| Formula | Space group | System | Theory | Remark | Result |
|---|---|---|---|---|---|
| MgPd2Ga | Cmcm | - | r2SCAN | - | Pd 4d partial density of states at the Fermi level per eV per Pd atom 0.24; Ga 4s partial density of states at the Fermi level per eV per Ga atom 0.091; Ga 4p partial density of states at the Fermi level per eV per Ga atom 0.48 |
| Ca2Ag3 | Cmce | - | r2SCAN | - | interband imaginary permittivity ε″ at 0.5 eV 80; interband imaginary permittivity ε″ at 0.75 eV 49; interband imaginary permittivity ε″ at 1 eV 27; interband imaginary permittivity ε″ at 1.25 eV 19; interband imaginary permittivity ε″ at 1.5 eV 14; interband imaginary permittivity ε″ at 2 eV 6.7 |
| Li2Pt(OH)6 | P-3 | mobile holes (h⁺) | HSE06+SOC | The holes are so heavy that they may hop rather than move in bands, which the calculation assumes | Seebeck coefficient (1e+18 cm⁻³ doping, 600 K) 838 uV/K; Seebeck coefficient (1e+19 cm⁻³ doping, 600 K) 640 uV/K; Seebeck coefficient (1e+20 cm⁻³ doping, 600 K) 441 uV/K; Seebeck coefficient (1e+21 cm⁻³ doping, 600 K) 240 uV/K |
| Al11O15N | P1 | - | r2SCAN | - | E_hull 53 meV/atom; cohesive energy per atom 6.35 eV per atom; volumetric mass density 3.69 g/cm³ |
| CoOs(NH3)6(SCN)6 | P-1 | - | r2SCAN+rVV10 | - | E_hull 148 meV/atom; cohesive energy per atom 4.19 eV per atom; volumetric mass density 2.31 g/cm³; ΔH_f (incl. SOC) -0.150 eV per atom |
| Ag2ZnSiTe4 | I-4 | Bi_Si, 1 in 5 | TASK | - | total spin magnetic moment of the cell 0.997 μ_B; highest spin magnetic moment among all atomic sites 0.121 μ_B |
| ordered Sn0.1Ge0.3Si0.6 | Imm2 | +3% biaxial strain in the (100) plane, other dimensions held | BEEF-vdW | - | lowest Γ-point phonon frequency excluding acoustic modes (imaginary reported as negative) 54.36 1/cm |
| Mn2VSn | Fm-3m | - | r2SCAN | - | cell volume per atom 16 Å³/atom |
| SmCu2Ge2 | I4/mmm | - | PBEsol | not the ground state | net spin moment 1.1 Bohr magnetons per atom |
| SrSc4Au5 | P4/mmm | - | r2SCAN | - | Sr 4d partial density of states at the Fermi level per eV per Sr atom 0.56; Sc 3d partial density of states at the Fermi level per eV per Sc atom 0.76; Au 5d partial density of states at the Fermi level per eV per Au atom 0.078 |
| Ti2Ge | I4/mmm | - | r2SCAN | - | average surface energy γ_avg of the Wulff particle 1.782 J m⁻²; fractional area of the dominant set of symmetry-equivalent faces on the Wulff polyhedron 43 %; flatness of the equilibrium crystal shape 1.06; elongation of the equilibrium morphology 1; equilibrium crystal shape (ECS) sphericity Ψ 0.93; energy of formation of a 5 nm nanocrystal -0.412 eV per atom |
| Cd4TeSe2S | I-42m | Se vacancy | DD-RSH-CAM | further charges may be stable | (+2/0) defect level above the top of the valence band 1.36 eV; (+2/0) defect level below the bottom of the conduction band 0.64 eV |
| Na3Co5O10 | Cm | - | r2SCAN+U | - | a-axis hole effective mass 6.0 m0; hole effective mass along b 12 m0; hole effective mass perpendicular to the ab plane 14 m0 |
| V3Fe | Pm-3n | -0.75% biaxial strain in the (001) plane | HSE06 | without LO-TO splitting | top zone-centre optical mode 378 1/cm |
| ZnFeF4 | Cmmm | start: r²SCAN+U | G₀W₀@r2SCAN+U | - | G0W0 band gap starting from r2SCAN+U 4.10 eV; spin-conserving E_g^dir (G0W0/r²SCAN+U) 4.48 eV; conduction band edge spin splitting (G0W0 on r2SCAN+U) 0.00 eV; quasiparticle spin splitting of the VB edge in r²SCAN+U-based G_0W_0 0.00 eV |
| V6GeAs | Pm-3 | - | r2SCAN | - | occupation n_3d per V atom 4.1; occupied V 3d band center relative to the Fermi level -1.47 eV; occupation n_4s per Ge atom 1.3; occupied Ge 4s band center relative to the Fermi level -9.71 eV; occupation n_4p per Ge atom 3.3; occupied Ge 4p band center relative to the Fermi level -3.57 eV |